| Compound | Space group | Theory | Reflectance (λ = 450 nm) [%] | Reflectance (λ = 550 nm) [%] | Reflectance (λ = 633 nm) [%] | Reflectance (λ = 650 nm) [%] |
|---|---|---|---|---|---|---|
| tetragonal intermetallic TiNiRhSn | I-4m2 | r²SCAN | 51 | 50 | 50 | 50 |
| rhombohedral intermetallic Li3Zn2 | R-3m | r²SCAN | 70 | 78 | 81 | 82 |
| Mo3Zn3N | Fd-3m | r²SCAN | 55 | 58 | 55 | 54 |
| Li2CdPb | F-43m | r²SCAN | 65 | 51 | 47 | 47 |
| tetragonal intermetallic Ca2CuZn | P4/mmm | r²SCAN | 41 | 46 | 63 | 65 |
| tetragonal intermetallic Mg6Rh2Ag | P42/mnm | r²SCAN | 54 | 53 | 57 | 59 |
| MgPd12In3 | P4/mmm | r²SCAN | 61 | 66 | 64 | 64 |
| orthorhombic intermetallic CaAg2Au | Cmcm | r²SCAN | 69 | 69 | 68 | 69 |
| trigonal strontium yttrium platinum phosphide (SrYPt2P2) | P-3m1 | r²SCAN | 30 | 42 | 50 | 52 |
| cubic intermetallic Fe2IrGa | F-43m | r²SCAN | 40 | 60 | 64 | 64 |
| cubic magnesium scandium sulfide (Mg6ScS8) | Fm-3m | r²SCAN | 14 | 11 | 9 | 8 |
| tetragonal LaAsS | I4/mmm | r²SCAN | 29 | 27 | 55 | 57 |
| orthorhombic niobium platinum boride (NbPtB) | Cmcm | r²SCAN | 54 | 57 | 55 | 56 |
| cubic intermetallic Ga3Bi | Pm-3m | r²SCAN | 80 | 78 | 87 | 88 |